Computed values

BiSbS₃ (R3m, No. 160), scheme: MBD-FI, parts: layers
functional: HSE06 without dispersion (on r2SCAN+rVV10's structures)
HSE06 exfoliation energy without dispersion correction: -2.1 meV Å⁻²